Simulation summary

La4NiSb (P2_1/m, No. 11) was studied in r²SCAN, where its magnetic moment equals 0.00 μB per atom.
Within r²SCAN, InIr2O6 (P21/m) is found to have a largest spin moment within a sphere of 0.20 μB.
The (01-111) face of alpha-Bi2Te3 (outermost layer Te (out of BiTe), subsurface Bi (out of BiTe) and Te) was studied in r²SCAN+rVV10, where its outer atoms move out from slab middle (Te) equals -0.08 Å.
2H-InAs was studied in r²SCAN+rVV10, where its elastic constant (C11) equals 100 GPa, its elastic constant (C12) equals 45.1 GPa, its elastic constant (C13) equals 32.6 GPa, its elastic constant (C33) equals 118 GPa and its elastic constant (C44) equals 23.0 GPa.
Within r²SCAN+U, AlVAsO6 (P42nm) (at 300 K) is found to have a lattice thermal conductivity of 23 W/(m K), an isotopically pure lattice thermal conductivity of 23 W/(m K), a lattice thermal conductivity in 100 nm grains of 13 W/(m K), a lattice thermal diffusivity of 7.7 mm²/s, an isochoric heat capacity of 3.01 MJ/(m³ K) and a heat capacity weighted anharmonic linewidth percent of frequency of 0.98.
Within r²SCAN, Ba8AgAu4 (C2/m) is found to have a volume of 42.4 Å³ per atom.
TiTa2Sb (P4_2/mmc, No. 131) was studied in r²SCAN, where its electrons per atom (filled shells, Sb 5p) equals 3.5 and its band centre from the Fermi level (filled shells, Sb 5p) equals -4.42 eV.
Within r²SCAN, ScHf3Ir2 (Pmc2_1, No. 26) is found to have a reflectance (450 nm) of 42 %, a reflectance (550 nm) of 47 %, a reflectance (633 nm) of 47 % and a reflectance (650 nm) of 47 %.
a film of NbIr(110) on zinc orthostannate (001) [spinel (100)] was studied in r²SCAN+rVV10 with HSE06 band edges (remark: this method failed a lab check: a barrier's change between two metals on one substrate), where its electron barrier equals -0.0392 eV and its hole barrier equals 2.85 eV.
Within r²SCAN, PbAl2S3 (P-31m, No. 162) is found to have a shear modulus of 21 GPa and a Young's modulus of 54 GPa.
Within r²SCAN, Ba2InTiO6 (Fm-3m, No. 225) is found to have a plasma frequency of 1.85 eV, a rms Fermi velocity of 1.75 ×10⁵ m/s, a resistivity times mean free path of 26.4 ×10⁻¹⁶ Ω m² and a spin polarisation of current of -100 %.
Within r²SCAN+rVV10, C6H9AsO6 (R3c, No. 161) is found to have an energy above hull of 145 meV/atom, a cohesive energy of 4.63 eV/atom and a density of 1.91 g/cm³.
When Li2BaSiSe4 (I-42m) is measured, the band gap is 2.47 eV (tetragonal). Within r²SCAN + SOC, Li2BaSiSe4 (I-42m) is found to have a r2SCAN gap with the coupling of 2.35 eV.
Within r²SCAN, Ca2MgPt3Ga4 (P-4m2, No. 115) is found to have a plasma frequency of 5.00 eV, a rms Fermi velocity of 6.23 ×10⁵ m/s, a resistivity times mean free path of 12.6 ×10⁻¹⁶ Ω m², a lowest plasma frequency of 3.35 eV, a highest plasma frequency of 5.65 eV and a resistivity times mean free path along best axis of 9.78 ×10⁻¹⁶ Ω m².
Within GGA-PBEsol, AlNbO4 (P21212) (+1% biaxial strain in the (100) plane, other dimensions held) is found to have an energy relative to the unstrained cell of 2.757 meV/atom and a mean in-plane stress, positive in tension of 4.821 GPa.
WMo2Si6 (Fmmm, No. 69) was studied in rev-vdW-DF2, where its density of states within about 0.2 eV of the Fermi level equals 0.076 states/eV per atom.